Calculated properties

Crystal; Symmetry; Functional; Result
orthorhombic ThNi₃Al₂; Cmmm; r2SCAN+rVV10; volume of the conventional unit cell (12 atoms) 183.1 Å³
Hf2C; R-3m; r2SCAN; unit cell volume (hexagonal axes, 9 atoms) 147.0 Å³
tetragonal Rb₂GeF₄Br₂; I4/mmm; HSE12s; unit cell volume (Z = 2) 458.0 Å³
Cu8In7CrSe8S8; C2; r2SCANh; volume of the unit cell (Z = 2) 1436 Å³
rhombohedral LiFe₂Rh₃O₈; R3m; r2SCAN+U; cell volume V (hexagonal axes, 42 atoms) 453.6 Å³
Nb6PtPd; P4/mmm; PET-OMat-S (machine-learned potential); unit cell volume (Z = 1) 140.0 Å³
AlSi4C4N; I-4; r2SCANh; unit cell volume (Z = 2) 206.6 Å³
hexagonal TaRu₃; P6₃/mmc; HSE06; "conventional cell volume (8 atoms) 114.6 Å³; volume per atom 14.33 Å³"
monoclinic NaAgBi₂S₄; P2/m; r2SCAN; unit-cell volume (8 atoms) 184.1 Å³
Sr3NF3; Pm-3m; PBEsol; unit cell volume (Z = 1) 134.0 Å³
MgAgAs-type LuPtSb; -; r2SCAN+rVV10; "cell volume (Z = 4) 270.4 Å³; volume per atom 22.53 Å³"
cubic Rb₂AgAlBr₆; Fm-3m; PBEsol; "unit cell volume 1180 Å³; number of atoms in the cell 40"